First-principles data

[DFT-r2SCAN] Ir1 Ru3 in P6_3/mmc, no. 194: unit cell volume (Z = 2) = 109.2 Å³
[SevenNet-0 (machine-learned potential)] In3Se2 in R-3m: unit cell volume (hexagonal axes) = 428.2 Å³, number of atoms in the cell = 15
[r²SCAN+rVV10] FrTl4Br5 in Immm: unit cell volume = 771.2 Å³, number of formula units Z = 2, volume per atom = 38.56 Å³
[r²SCAN+rVV10] Cl6 Cs2 K1 Tl1 in Fm-3m, no. 225: unit cell volume (Z = 4) = 1324 Å³, volume per atom = 33.09 Å³